DFT results

Within PET-OMAD-S (machine-learned potential), tetragonal Mo2B in I4/mcm is found to have a volume of the conventional unit cell of 143.3 Å³ and a number of formula units Z of 4.

triclinic Ta4SbAs7 in P1 was studied in PBEsol, where its volume of the conventional unit cell equals 218.9 Å³ and its number of formula units Z equals 1.

Within r2SCAN+U, triclinic CrTaOCl5 in P1 is found to have a volume of the conventional unit cell of 178.9 Å³, a number of atoms in the cell of 8 and a volume per atom of 22.36 Å³.

Within PET-MAD-S 1.6 (machine-learned potential), BaTeSe2 in P4mm is found to have a volume of the conventional unit cell (Z = 1) of 127.0 Å³.

Within PBEsol, rhombohedral Zr4SeS7 in R3m is found to have a volume of the conventional unit cell (hexagonal axes) of 825.4 Å³ and a number of formula units Z of 3.

Within HSEsol, ReMoB2 in Amm2 is found to have a volume of the conventional unit cell of 78.94 Å³ and a number of atoms in the cell of 8.

Within HSE06, TiMoN2 in P63/mmc is found to have a volume of the conventional unit cell of 76.32 Å³, a number of atoms in the cell of 8 and a volume per atom of 9.540 Å³.

MgCdTe2 in I-42d was studied in PET-OMAD-S+D3(BJ) (machine-learned potential), where its volume of the conventional unit cell equals 520.1 Å³ and its number of atoms in the cell equals 16.

monoclinic Mo3WSe12 in Cm was studied in rev-vdW-DF2, where its volume of the conventional unit cell (32 atoms) equals 861.0 Å³.

tetragonal LiTiGa6 in P4/mmm was studied in r²SCAN, where its volume of the conventional unit cell equals 127.2 Å³ and its number of atoms in the cell equals 8.

Ti4NbCo5 in P4/mmm was studied in r²SCAN, where its volume of the conventional unit cell equals 136.1 Å³, its number of atoms in the cell equals 10 and its volume per atom equals 13.61 Å³.

Within PBEsol, Mn6CoGe in C2/m is found to have a volume of the conventional unit cell of 176.7 Å³ and a number of atoms in the cell of 16.

Within PBEsol, tetragonal GeTe3 in P4/mmm is found to have a volume of the conventional unit cell of 115.6 Å³ and a number of atoms in the cell of 4.

Within r²SCAN, monoclinic Ca2In2Bi3 in C2/m is found to have a volume of the conventional unit cell of 472.0 Å³, a number of formula units Z of 2 and a volume per atom of 33.71 Å³.

Within r²SCAN, cubic NiCuTe in F-43m is found to have a volume of the conventional unit cell of 197.7 Å³ and a number of atoms in the cell of 12.

Within PET-OMat-S (machine-learned potential), orthorhombic Au5Ag6Cu in Immm is found to have a volume of the conventional unit cell of 416.7 Å³ and a number of atoms in the cell of 24.